Calculated properties

ScNiZn in Pnma was studied in r²SCAN, where its ratio of absorption cross-section to particle volume for a small sphere suspended in water at wavelengths of 400 to 700 nm equals 15 μm²/μm³ and its ratio of absorption cross-section to particle volume for a small sphere suspended in water at wavelengths of 700 to 1350 nm equals 4.8 μm²/μm³.

NpOs$_2$Si$_2$ in No. 139 was studied in optB86b-vdW+SOC, where its total magnetic moment per atom equals 0.50 μ_B/atom.

Within r²SCAN+rVV10, Pt$_2$Cu in No. 12 is found to have a shear elastic modulus of 82 GPa and a Young's modulus of 223 GPa.

CsC$_2$O$_2$ in No. 12 was studied in r²SCAN, where its shear elastic modulus equals 6.7 GPa, its Young's modulus equals 17.9 GPa, its Poisson's coefficient ν equals 0.34, its ρ equals 3.33 g/cm³, its K equals 15.1 GPa and its universal elastic anisotropy (A$_U$) equals 2.3.

Ir$_2$ZnIn in No. 123 was studied in r²SCAN, where its bare intraband plasma frequency ħω_p equals 6.18 eV, its minimum Drude plasma frequency over polarization directions equals 5.79 eV, its lowest plasmon excitation energy equals 18.66 eV, its solar absorptance of an opaque sample equals 42 %, its VLT (10 nm film) equals 27 % and its hyperbolic bandwidth equals 0.00 eV.

CsPO$_2$S in No. 2 was studied in r²SCAN+rVV10, where its formation energy relative to the convex hull equals 15 meV per atom, its E$_{coh}$ per atom equals 4.55 eV/atom and its ρ equals 3.35 g/cm³.

PrMg$_{12}$ in No. 139 was studied in r²SCAN, where its real part of the dielectric constant at a wavelength of 633 nm equals -26 and its ε$_2$ at 633 nm equals 25.

Ni3CuGa2 in P-3m1 was studied in r²SCAN, where its formation energy equals -0.29 eV/atom.

TaSi$_2$C$_3$ in No. 156 (+2% strain along the [0001] axis, no transverse cell relaxation) was studied in PBEsol, where its lowest Γ-point phonon frequency excluding acoustic modes (imaginary reported as negative) equals 86.11 cm⁻¹.

Within r²SCAN+rVV10, Pd2SbTe2 in P63/mmc is found to have a Pd 4d orbital occupancy per atom of 9.2, an occupied Pd 4d band center relative to the Fermi level of -3.63 eV, a Sb 5s orbital occupancy per atom of 1.7, an occupied Sb 5s band center relative to the Fermi level of -9.68 eV, a Sb 5p orbital occupancy per atom of 3.2 and an occupied Sb 5p band center relative to the Fermi level of -3.85 eV.

Within r²SCAN, SrLa4Al4TiO15 in Cmmm is found to have a position of the strongest infrared absorption band of 398 cm⁻¹, an integrated molar absorption coefficient of the strongest IR band of 3242 km/mol, a total infrared intensity of 27069 km/mol and a maximum polar LO phonon wavenumber of 783 cm⁻¹.

Th$_2$Zn in No. 140 was studied in r²SCAN, where its imaginary part of the interband dielectric function at 0.5 eV equals 110, its imaginary part of the interband dielectric function at 0.75 eV equals 91, its imaginary part of the interband dielectric function at 1 eV equals 78, its imaginary part of the interband dielectric function at 1.25 eV equals 63, its imaginary part of the interband dielectric function at 1.5 eV equals 51 and its imaginary part of the interband dielectric function at 2 eV equals 29.